Simulation summary

## NiSe2I2Br4 [P-1]
r2SCAN+rVV10 results
theoretical density: 4.55 g/cc
ΔE vs. competing phases: 103 meV per atom
E_coh: 2.30 eV per atom

## LiMgIrH6 [F-43m]
DFT-HSE06 results
computed lowest direct bandgap: 5.27 eV

## Li2InGaTe4 [I-4]
DFT (LDA) results
formation energy: -0.59 eV per atom

## rock-salt ZrN [Fm-3m], -3% biaxial strain in the (001) plane
DFT-r2SCAN results
lowest Γ-point phonon frequency excluding acoustic modes (imaginary reported as negative): 452.5 1/cm
phonon contribution to the basal-plane electrical resistivity at 300 K: 10.93 uOhm cm
phonon contribution to the c-axis resistivity at 300 K: 18.33 uOhm cm
electron-phonon coupling parameter: 0.848
electronic MFP λ_e (T = 300 K): 5.417 nm
lab value: unstrained ZrN (Fm-3m): electron–phonon coupling constant 0.67; unstrained ZrN (NaCl type, Fm-3m): resistivity 13.6 μΩ cm (298 K); unstrained ZrN (cubic (A1), Fm-3m): resistivity 13.6 μΩ cm

## La3NbSn2Sb3 [P63/mcm]
DFT-r2SCAN results
net magnetic moment μ: 0.00 μB/atom

## ZrGeSi [Cmcm]
DFT-r2SCAN results
theoretical density: 6.06 g/cc
E_coh: 5.37 eV per atom
total DOS at the Fermi energy: 0.215 per eV per atom

## KHS [P2_1/m]
r2SCAN+rVV10 results
computed band-gap energy: 3.88 eV

## LaYSc [R3m]
DFT-r2SCAN results
volume per atom: 31.3 Å3/atom

## ZB GaAs, -1.5% [110] uniaxial strain
PET-OMat-S (machine-learned potential) results
energy relative to the unstrained structure: 1.759 meV per atom
tension-positive uniaxial stress: -1.571 GPa

## RbCu3P [P4/nmm]
r2SCAN+rVV10 results
volume per atom: 22.5 Å3/atom

## RaNH [I4mm]
DFT-r2SCAN results
net magnetic moment μ: 0.00 μB/atom

## PbZrO3 [P4mm], with the lattice vectors of PbTiO3
DFT-PBEsol results
static relative permittivity: 106.4
lab value: unstrained PbZrO3 (Pbam): static permittivity 110 (ceramic, 293 K, at 1 MHz)